{"compound": "Ni3Sb4O6F6", "space_group": "I-43m, No. 217", "method": "r2SCAN+U", "electric field gradient Vzz at Ni [×10²¹ V/m²]": -3.70, "asymmetry parameter of the electric field gradient at Ni": 0.00, "absolute value of the nuclear quadrupole coupling constant of nickel [MHz]": 14.5, "maximum nickel nuclear quadrupole resonance (NQR) frequency [MHz]": 7.24, "electric field gradient Vzz at Sb [×10²¹ V/m²]": -38.8, "asymmetry parameter of the electric field gradient at Sb": 0.00}